DFT results

orthorhombic MgAgZnGa2 (Cmcm) / DFT (r2SCAN) / electrons per atom (filled shells, Ag 4d): 9.8 / band centre from the Fermi level (filled shells, Ag 4d): -5.38 eV / electrons per atom (filled shells, Zn 3d): 9.9 / band centre from the Fermi level (filled shells, Zn 3d): -7.96 eV / electrons per atom (filled shells, Ga 4s): 1.4 / band centre from the Fermi level (filled shells, Ga 4s): -6.23 eV
orthorhombic Y2Ru3Sn5 (Ibam) / DFT (r2SCAN) / electrons per atom (filled shells, Y 4d): 2.0 / band centre from the Fermi level (filled shells, Y 4d): -2.48 eV / electrons per atom (filled shells, Ru 4d): 7.6 / band centre from the Fermi level (filled shells, Ru 4d): -2.17 eV / electrons per atom (filled shells, Sn 5s): 1.3 / band centre from the Fermi level (filled shells, Sn 5s): -7.96 eV
CuTi2O2(PO4)2 (P21/c) / DFT (r2SCAN) / electrons per atom (filled shells, O 2p): 5.0 / band centre from the valence band top (filled shells, O 2p): -3.57 eV
orthorhombic TbNiAl4 (Cmcm) / DFT (r2SCAN) / electrons per atom (filled shells, Tb 5d): 2.5 / band centre from the Fermi level (filled shells, Tb 5d): -2.55 eV / electrons per atom (filled shells, Ni 3d): 8.9 / band centre from the Fermi level (filled shells, Ni 3d): -2.60 eV / electrons per atom (filled shells, Al 3p): 2.2 / band centre from the Fermi level (filled shells, Al 3p): -3.50 eV
HfRh4Al3 (R-3m) / DFT (r2SCAN) / electrons per atom (filled shells, Hf 5d): 2.9 / band centre from the Fermi level (filled shells, Hf 5d): -3.98 eV / electrons per atom (filled shells, Rh 4d): 8.4 / band centre from the Fermi level (filled shells, Rh 4d): -3.56 eV / electrons per atom (filled shells, Al 3p): 2.1 / band centre from the Fermi level (filled shells, Al 3p): -4.47 eV
ThS2Br2 (C2/m) / r2SCAN+rVV10 / electrons per atom (filled shells, Th 6d): 2.2 / electrons per atom (filled shells, Th 5f): 0.6 / band centre from the valence band top (filled shells, Th 5f): -1.78 eV / electrons per atom (filled shells, S 3p): 4.2 / band centre from the valence band top (filled shells, S 3p): -2.55 eV / electrons per atom (filled shells, Br 4p): 5.3
cubic MgAgAuIn (F-43m) / DFT (r2SCAN) / electrons per atom (filled shells, Ag 4d): 9.8 / band centre from the Fermi level (filled shells, Ag 4d): -5.67 eV / electrons per atom (filled shells, Au 5d): 9.7 / band centre from the Fermi level (filled shells, Au 5d): -5.29 eV / electrons per atom (filled shells, In 5s): 1.4 / band centre from the Fermi level (filled shells, In 5s): -6.37 eV
TiCuGa (P63/mmc) / DFT (r2SCAN) / electrons per atom (filled shells, Ti 3d): 2.9 / band centre from the Fermi level (filled shells, Ti 3d): -1.82 eV / electrons per atom (filled shells, Cu 3d): 9.6 / band centre from the Fermi level (filled shells, Cu 3d): -3.65 eV / electrons per atom (filled shells, Ga 4s): 1.3 / band centre from the Fermi level (filled shells, Ga 4s): -7.08 eV
trigonal Cs3NaAg2H6 (P-3m1) / DFT (r2SCAN) / electrons per atom (filled shells, Cs 5p): 6.0 / band centre from the valence band top (filled shells, Cs 5p): -8.45 eV / electrons per atom (filled shells, Ag 4d): 9.9 / band centre from the valence band top (filled shells, Ag 4d): -3.27 eV / electrons per atom (filled shells, H 1s): 1.5 / band centre from the valence band top (filled shells, H 1s): -1.94 eV
tetragonal Sc4MgCu (P4/mmm) / DFT (r2SCAN) / electrons per atom (filled shells, Sc 3d): 1.9 / band centre from the Fermi level (filled shells, Sc 3d): -1.05 eV / electrons per atom (filled shells, Cu 3d): 9.7 / band centre from the Fermi level (filled shells, Cu 3d): -3.32 eV
GdSbBr6 (C2) / r2SCAN+rVV10 / electrons per atom (filled shells, Gd 5d): 1.7 / electrons per atom (filled shells, Gd 4f): 7.1 / band centre from the valence band top (filled shells, Gd 4f): -4.37 eV / electrons per atom (filled shells, Sb 5s): 2.0 / band centre from the valence band top (filled shells, Sb 5s): -7.42 eV / electrons per atom (filled shells, Sb 5p): 2.1
La6RuIn2 (P-62m) / DFT (r2SCAN) / electrons per atom (filled shells, In 5s): 1.2 / band centre from the Fermi level (filled shells, In 5s): -5.23 eV / electrons per atom (filled shells, In 5p): 2.1 / band centre from the Fermi level (filled shells, In 5p): -1.20 eV
tetragonal SrPd4In6 (I-42m) / DFT (r2SCAN) / electrons per atom (filled shells, Pd 4d): 9.3 / band centre from the Fermi level (filled shells, Pd 4d): -3.21 eV / electrons per atom (filled shells, In 5s): 1.2 / band centre from the Fermi level (filled shells, In 5s): -5.32 eV / electrons per atom (filled shells, In 5p): 2.0 / band centre from the Fermi level (filled shells, In 5p): -2.69 eV
TaVCrRu (F-43m) / DFT (r2SCAN) / electrons per atom (filled shells, Ru 4d): 7.2 / band centre from the Fermi level (filled shells, Ru 4d): -3.67 eV
In2V2O7 (Cm) / r2SCAN+U / electrons per atom (filled shells, In 5s): 0.5 / band centre from the valence band top (filled shells, In 5s): -6.97 eV / electrons per atom (filled shells, In 5p): 0.7 / band centre from the valence band top (filled shells, In 5p): -5.40 eV / electrons per atom (filled shells, V 3d): 3.0 / band centre from the valence band top (filled shells, V 3d): -4.02 eV
monoclinic C14H6CaCuN2O8 (P2_1/c) / r2SCAN+rVV10 / electrons per atom (filled shells, N 2p): 3.4 / band centre from the valence band top (filled shells, N 2p): -5.33 eV / electrons per atom (filled shells, H 1s): 0.7 / band centre from the valence band top (filled shells, H 1s): -6.48 eV